Computed values

compound & space group & case & functional & room-temperature width of the emission band [eV] & defect's Huang-Rhys factor \\
\hline
LuNaS$_2$ & R$\bar{3}$m & P replacing S ($\mathrm{P_{S}}$) & r2SCAN & 0.42 & 20.6 \\